Simulation summary

According to r²SCAN, tetragonal Pd4Ag3Sb (I4/mmm) has an ε″ (interband, 0.5 eV) of 36, an ε″ (interband, 0.75 eV) of 32, an ε″ (interband, 1 eV) of 34, an ε″ (interband, 1.25 eV) of 22, an ε″ (interband, 1.5 eV) of 19 and an ε″ (interband, 2 eV) of 15. According to r²SCAN, monoclinic La2NiGeN (P21/m) has an ε″ (interband, 0.5 eV) of 32, an ε″ (interband, 0.75 eV) of 32, an ε″ (interband, 1 eV) of 16, an ε″ (interband, 1.25 eV) of 12, an ε″ (interband, 1.5 eV) of 11 and an ε″ (interband, 2 eV) of 11.